Compound	Symmetry	Case	Method	Result
PdIrSi2(010) slab	Pmc2_1, #26	6.1 Å thick film	PBEsol+DMFT	electronic heat capacity coefficient γ 2.904 mJ/(mol K²)
La3Au4In2	C2/m	-	r2SCAN	energy above hull 22 meV/atom; cohesive energy 4.21 eV/atom; states at Fermi level 0.65 per eV per atom; unenhanced Sommerfeld coefficient 13.77 mJ/(mol K²); density 10.51 g/cm³; formation energy with spin-orbit coupling -0.872 eV/atom
Cu3BrCl3	P6_3/m, #176	-	r2SCAN+rVV10	energy above hull 39 meV/atom; cohesive energy 3.15 eV/atom; states at Fermi level 0.80 per eV per atom; unenhanced Sommerfeld coefficient 13.23 mJ/(mol K²); density 3.70 g/cm³
Al3Au3Y	P2_1/m, #11	-	r2SCAN	energy above hull 45 meV/atom; cohesive energy 4.24 eV/atom; states at Fermi level 0.36 per eV per atom; unenhanced Sommerfeld coefficient 5.95 mJ/(mol K²); density 9.65 g/cm³; formation energy with spin-orbit coupling -0.675 eV/atom
FeB-type TiSi	-	(001) biaxial strain, ε = +0.5%	PBEsol+DMFT	electronic heat capacity coefficient γ 1.306 mJ/(mol K²)
Pt3VTa2	Pmma, #51	-	r2SCAN	energy above hull 0.0 meV/atom; cohesive energy 6.96 eV/atom; states at Fermi level 0.50 per eV per atom; unenhanced Sommerfeld coefficient 7.02 mJ/(mol K²); density 17.67 g/cm³; formation energy with spin-orbit coupling -0.691 eV/atom
Nb14Cu3S24	P1, #1	-	r2SCAN	energy above hull 1 meV/atom; cohesive energy 5.44 eV/atom; states at Fermi level 0.28 per eV per atom; unenhanced Sommerfeld coefficient 27.5 mJ/(mol K²); density 5.01 g/cm³
Ga2YLa	Fm-3m, #225	-	r2SCAN	energy above hull 97 meV/atom; cohesive energy 4.06 eV/atom; states at Fermi level 0.42 per eV per atom; unenhanced Sommerfeld coefficient 3.96 mJ/(mol K²); density 6.15 g/cm³
Pt4Ce2Si2P	Cm, #8	-	r2SCAN	energy above hull 2 meV/atom; cohesive energy 6.06 eV/atom; states at Fermi level 0.53 per eV per atom; unenhanced Sommerfeld coefficient 11.16 mJ/(mol K²); density 11.24 g/cm³
Cr4Cu2CN	Pmm2	-0.75% uniaxial strain along [001]	PBEsol+DMFT	electronic heat capacity coefficient γ 22.040 mJ/(mol K²)
ZnHgS2	P-4m2, #115	-	r2SCAN	vibrational entropy (50 K) 28.8 J/(mol K); vibrational entropy (100 K) 60.4 J/(mol K); vibrational entropy (200 K) 111.2 J/(mol K); vibrational entropy (298 K) 146.4 J/(mol K); vibrational entropy (600 K) 213.2 J/(mol K); vibrational entropy (1000 K) 263.6 J/(mol K)
Pt2W	I4/mmm, #139	-	r2SCAN	energy above hull 52 meV/atom; cohesive energy 6.74 eV/atom; states at Fermi level 0.61 per eV per atom; unenhanced Sommerfeld coefficient 4.32 mJ/(mol K²); density 20.72 g/cm³; formation energy with spin-orbit coupling -0.271 eV/atom
C4H6Mn2O6	P2_1/c, #14	-	r2SCAN+U+rVV10	isochoric heat capacity (50 K) 43 J/(mol K); isochoric heat capacity (100 K) 101 J/(mol K); isochoric heat capacity (200 K) 178 J/(mol K); isochoric heat capacity (298 K) 229 J/(mol K); isochoric heat capacity (600 K) 320 J/(mol K); isochoric heat capacity (1000 K) 373 J/(mol K)
CoIn4	Ibam, #72	constrained to the Mg4Co lattice	PBEsol+DMFT	electronic heat capacity coefficient γ 8.350 mJ/(mol K²)
CuCo	R-3m, #166	-	r2SCAN	energy above hull 40 meV/atom; cohesive energy 4.27 eV/atom; states at Fermi level 0.53 per eV per atom; unenhanced Sommerfeld coefficient 2.50 mJ/(mol K²); density 9.16 g/cm³
MnNbTi3	C2/m, #12	-	r2SCAN	energy above hull 42 meV/atom; cohesive energy 4.75 eV/atom; states at Fermi level 1.00 per eV per atom; unenhanced Sommerfeld coefficient 11.80 mJ/(mol K²); density 6.14 g/cm³